DFT-r2SCAN gives orthorhombic ScPtZn [Cmcm] a unit cell volume (12 atoms) of 205.2 Å³.
DFT-PBEsol predicts that orthorhombic Cu$_{3}$Ag$_{3}$Al$_{2}$ [Pmm2] has a unit cell volume of 113.6 Å³ and a number of formula units Z of 1.
DFT-PBE gives tetragonal WGeSi [I4mm] a unit cell volume (6 atoms) of 87.30 Å³.
SOGGA gives triclinic Co$_{8}$P$_{8}$Te$_{5}$Se$_{3}$ [P1] a unit cell volume of 367.8 Å³, a number of formula units Z of 1 and a volume per atom of 15.32 Å³.
SevenNet-0 (machine-learned potential) gives trigonal LaLuSc$_{2}$O$_{6}$ [P$\bar{3}$m1] a unit cell volume of 142.8 Å³ and a number of atoms in the cell of 10.
PET-MAD-S 1.6 (machine-learned potential) gives monoclinic LaNbS$_{4}$ [P2/c] a unit cell volume (12 atoms) of 283.4 Å³ and a volume per atom of 23.62 Å³.
DFT-r2SCAN predicts that orthorhombic Sc$_{2}$Co$_{3}$Au$_{4}$ [Fmmm] has a unit cell volume (36 atoms) of 574.4 Å³.
optB86b-vdW gives monoclinic PoSe$_{3}$ [P2/m] a unit cell volume of 328.0 Å³ and a number of atoms in the cell of 12.
MACE-MPA-0 (machine-learned potential) gives Hg3O2Cl2 [P21/c] a unit cell volume of 292.8 Å³ and a number of atoms in the cell of 14.
DFT-PBEsol gives PdCuSn [I4/mmm] a unit cell volume (Z = 4) of 195.8 Å³.
HSE06+D3 gives epsilon-FeSi [P213] a unit cell volume (Z = 4) of 86.80 Å³ and a volume per atom of 10.85 Å³.
DFT-PBE gives orthorhombic Cs$_{2}$Se$_{3}$ [Cmc2$_{1}$] a unit cell volume of 815.9 Å³ and a number of atoms in the cell of 20.
DFT-r2SCAN predicts that tetragonal VCo$_{3}$Zn$_{2}$ [P4/mmm] has a unit cell volume (Z = 1) of 68.54 Å³.
DFT-r2SCAN predicts that tetragonal Mg$_{2}$Rh$_{4}$GaGe [P4/mmm] has a unit cell volume of 110.6 Å³ and a number of atoms in the cell of 8.
MACE-MPA-0 (machine-learned potential) gives tetragonal MgZn$_{3}$O$_{4}$ [I$\bar{4}$2m] a unit cell volume of 197.4 Å³ and a number of formula units Z of 2.
WC predicts that WO3 [Pbcm] has a unit cell volume (16 atoms) of 222.5 Å³.